compound  space group  theory  result
RuSi2  Cmce  Boltzmann equation in r2SCAN  off-diagonal share of the lattice thermal conductivity at 300 K from r2SCAN Boltzmann transport 2.38 %; r2SCAN anisotropy ratio (max/min) of the lattice thermal conductivity κL at 300 K 1.14; minimum over directions of the r2SCAN lattice thermal conductivity (LTC) at 300 K 18.79 W/(m K); mean relative phonon linewidth at 300 K (r2SCAN) 0.4 %; lattice thermal conductivity (κxx + κyy + κzz)/3 at 300 K (r2SCAN, BTE) 19.93 W/(m K)
veszelyite (Cu2Zn(PO4)(OH)3·2H2O)  -  r2SCAN  theoretical E_gap 1.41 eV